Calculated properties

Fe3Al (space group I4/mmm) by r2SCAN => mean atomic volume 12.1 Å3/atom
Cu₄ZrSnS₆ (space group No. 8) by PBEsol (remark: doubtful: it relaxed to a cell whose proportions differ from the given one's by over 8%) => mean atomic volume 19.5 Å3/atom
LiBaLuO₃ (space group No. 63) by r2SCAN => mean atomic volume 14.1 Å3/atom
SrSmCuSe₂S (space group No. 63) by r2SCAN => mean atomic volume 24.0 Å3/atom
Co6Al2BC (space group R-3m) by PBEsol => mean atomic volume 10.1 Å3/atom
CuVS₃ (space group No. 62) by r2SCAN => mean atomic volume 18.0 Å3/atom
ordered SrLuCuSe₀.₅S₂.₅ (space group No. 8) by HSE06 => mean atomic volume 21.6 Å3/atom
Sn2SiS4 (space group P21/m) by r2SCAN+rVV10 => mean atomic volume 24.1 Å3/atom
W₈Ru (space group No. 139) by r2SCAN => mean atomic volume 15.7 Å3/atom
LaRhSn (space group C2/m) by r2SCAN => mean atomic volume 24.5 Å3/atom
Pd2AgSb (space group Fm-3m) by r2SCAN+rVV10 => mean atomic volume 16.9 Å3/atom
Bi₄Po₂O₉Br₂ (space group No. 99) by r2SCAN+rVV10 => mean atomic volume 17.0 Å3/atom